LiIrSn2O6 (R3); HSE; cell volume V (hexagonal axes): 336.6 Å³; number of atoms in the cell: 30; volume per atom: 11.22 Å³